Simulation summary

Compound & Space group & Functional & Result \\
\hline
Ag2InSnSb2 & R3m & HSE06 hybrid DFT & unit cell volume (hexagonal axes, 18 atoms) 464.5 Å³ \\
Ta4GeC2Sb2 & P-6m2 & r2SCAN meta-GGA & unit cell volume (9 atoms) 160.6 Å³ \\
Al4AsBi3 & P-43m & r2SCAN meta-GGA & unit cell volume (8 atoms) 237.1 Å³; volume per atom 29.63 Å³ \\
tetragonal As$_2$S$_6$Zr & P4$_2$/m & PET-OMAD-S (machine-learned potential) & volume of the unit cell 486.9 Å³; number of atoms in the cell 18 \\
infinite-layer LaNiO$_2$ & - & HSE06 hybrid DFT & unit cell volume (Z = 1) 52.63 Å³ \\
tetragonal bismuth oxytelluride & I4/mmm & HSE06 hybrid DFT & cell volume V 200.8 Å³; number of formula units Z 2; volume per atom 20.08 Å³ \\
RhAlSi & P21/m & r2SCAN meta-GGA & unit cell volume (Z = 2) 92.88 Å³ \\
rhombohedral Co$_3$IrTi$_2$ & R$\bar{3}$m & MS-B86bl & volume of the conventional unit cell (hexagonal axes, Z = 3) 230.5 Å³ \\
cubic Be$_4$IrTi & F$\bar{4}$3m & r2SCAN meta-GGA & unit-cell volume 237.6 Å³; number of formula units Z 4 \\
TiMnNiAl & F-43m & PET-OMat-S (machine-learned potential) & conventional cell volume 201.4 Å³; number of atoms in the cell 16; volume per atom 12.59 Å³ \\
tetragonal Au$_4$Ta & I4/m & PET-OMat-S (machine-learned potential) & cell volume (10 atoms) 176.7 Å³; volume per atom 17.67 Å³ \\
monoclinic Ge$_3$SbTe$_6$ & P2$_1$/m & r²SCAN+D4 & volume of the conventional unit cell 611.2 Å³; number of formula units Z 2 \\
rhombohedral GaLuO$_3$ & R3c & DFT (PBE) & unit cell volume (hexagonal axes) 353.7 Å³; number of formula units Z 6 \\
HfZrTiN3 & P3m1 & MACE-MPA-0 (machine-learned potential) & volume of the conventional unit cell (Z = 1) 67.16 Å³ \\
rhombohedral CaCl$_2$Sr & R$\bar{3}$m & HSE06 hybrid DFT & unit cell volume (hexagonal axes) 447.9 Å³; number of formula units Z 3 \\
monoclinic cadmium metasilicate & - & PET-MAD (a learned potential that was trained on r²SCAN), at its own relaxed structure and not DFT's & unit cell volume 764.4 Å³; number of formula units Z 12 \\
monoclinic Br$_2$NbO$_4$Ta & Pm & HSE06+D3 & unit cell volume 133.6 Å³; number of formula units Z 1; volume per atom 16.70 Å³ \\
tetragonal CdCuGaIr & I$\bar{4}$m2 & DFT (PBEsol) & unit cell volume 117.5 Å³; number of formula units Z 2; volume per atom 14.69 Å³ \\
BaPbO3 & R-3 & r²SCAN+rVV10 & cell volume (hexagonal axes) 517.0 Å³; number of atoms in the cell 30 \\
defect chalcopyrite zinc thiogallate & - & HSE06 hybrid DFT & volume of the conventional unit cell (Z = 2) 297.8 Å³ \\
In2Mo2O7(SeO3)2·H2O & C2/c & r2SCAN meta-GGA & unit-cell volume 1165 Å³; number of formula units Z 4 \\
NaSbSeTe & R3m & PET-MAD-S 1.6 (machine-learned potential) & cell volume (hexagonal axes) 347.3 Å³; number of formula units Z 3; volume per atom 28.94 Å³ \\
hexagonal BaGaNi & P6$_3$/mmc & MACE-MPA-0 (machine-learned potential) & volume of the unit cell (Z = 2) 155.8 Å³; volume per atom 25.96 Å³ \\
orthorhombic Pb$_2$Ta & Fddd & PET-OMAD-S (machine-learned potential) & unit cell volume 1130 Å³; number of formula units Z 16 \\
Sn4S7Te & P3m1 & rVV10 & conventional cell volume 293.1 Å³; number of formula units Z 1 \\
monoclinic CrO$_4$Os & P2$_1$/c & r²SCANh & unit cell volume (24 atoms) 248.4 Å³ \\
orthorhombic CdI$_4$Sn & Pmma & optB86b-vdW & volume of the conventional unit cell (Z = 2) 469.3 Å³ \\
Mn2Fe3PdNi4 & P4mm & DFT (PBE) & unit cell volume (10 atoms) 122.7 Å³ \\
orthorhombic AsBrCuGa & I2$_1$2$_1$2$_1$ & DFT-LDA & unit cell volume 361.6 Å³; number of formula units Z 4 \\
triclinic BiBr$_2$S$_2$Sb & P$\bar{1}$ & DFT-LDA & unit cell volume (12 atoms) 309.0 Å³; volume per atom 25.75 Å³ \\
HfZrAlN3 & I4mm & PET-OMAD-S (machine-learned potential) & volume of the conventional unit cell (Z = 2) 128.8 Å³ \\
orthorhombic CoLa$_2$Si$_3$ & Fmmm & r2SCAN meta-GGA & unit-cell volume (48 atoms) 1022 Å³; volume per atom 21.29 Å³ \\